Simulation summary

At the HSE06+D3 level, monoclinic Sn2ZrS4Se2 [#12] shows a unit-cell volume (18 atoms) of 443.7 Å³. At the LDA level, AgIn3As2Se2 [P-4m2] shows a volume of the unit cell of 214.5 Å³ and a number of atoms in the cell of 8.